DFT results

Sr2Pd2SiP in P-6m2 by r2SCAN → conventional cell volume 137.0 Å³, number of atoms in the cell 6
Al3S4 in Cmmm by PET-MAD-S 1.6 (machine-learned potential) → conventional cell volume (14 atoms) 243.8 Å³, volume per atom 17.41 Å³
AlBe4Cr in P-3m1, #164 by r2SCAN → conventional cell volume 117.0 Å³, number of atoms in the cell 12, volume per atom 9.750 Å³
CdTe2Zn in R3m, #160 by PET-OMAD-S (machine-learned potential) → conventional cell volume (hexagonal axes) 372.9 Å³, number of formula units Z 3
As2CuFeSr in P3m1, #156 by r2SCAN → conventional cell volume 105.1 Å³, number of formula units Z 1
CaF6Zn2 in P-31m, #162 by r2SCAN → conventional cell volume (9 atoms) 116.7 Å³
As2KLiSn in C2/m, #12 by r2SCAN+rVV10 → conventional cell volume 552.0 Å³, number of atoms in the cell 20, volume per atom 27.60 Å³
AgO2Y in R-3m, #166 by r2SCAN → conventional cell volume (hexagonal axes, Z = 3) 197.9 Å³
SSn in P-6m2, #187 by PET-OMat-S (machine-learned potential) → conventional cell volume 50.24 Å³, number of atoms in the cell 2
MgO2Zn in Pmc2_1, #26 by PBE → conventional cell volume (8 atoms) 98.01 Å³
C15 Co2Zr by optB88-vdW → conventional cell volume (Z = 8) 325.4 Å³
SbScSe in P4/nmm, #129 by PBEsol → conventional cell volume (Z = 2) 138.9 Å³
Ge2MgO5Sn in P3m1, #156 by LDA (remark: doubtful: it relaxed to a cell whose proportions differ from the given one's by over 8%) → conventional cell volume (9 atoms) 122.0 Å³
TiVAl2 in P4/mmm by r2SCAN → conventional cell volume 61.56 Å³, number of atoms in the cell 4
Ba2VO3H in Immm by PET-OMat-S (machine-learned potential) → conventional cell volume 219.3 Å³, number of atoms in the cell 14
Cd2SeSn2Te3 in Pm, #6 by MS0 → conventional cell volume 267.1 Å³, number of formula units Z 1
AsInTe3 in P2_1/c, #14 by r2SCAN → conventional cell volume (20 atoms) 725.8 Å³, volume per atom 36.29 Å³
In3Sn3Y10 in P-62m, #189 by r2SCAN → conventional cell volume 465.9 Å³, number of formula units Z 1
Ba2MoO6Sr in P2_1/c, #14 by r2SCAN → conventional cell volume 315.6 Å³, number of atoms in the cell 20
AsB3N2 in I-4m2, #119 by PBEsol → conventional cell volume 97.58 Å³, number of formula units Z 2
O3SbSc in Pnma, #62 by r2SCAN → conventional cell volume (Z = 4) 256.8 Å³, volume per atom 12.84 Å³
CNbV in P3m1, #156 by SevenNet-l3i5 (machine-learned potential) → conventional cell volume (Z = 1) 38.27 Å³
Y2MoO5 in C2/m by r2SCAN → conventional cell volume 423.0 Å³, number of formula units Z 4, volume per atom 13.22 Å³
BiMg2O6Sb in R-3, #148 by PBEsol → conventional cell volume (hexagonal axes) 380.1 Å³, number of atoms in the cell 30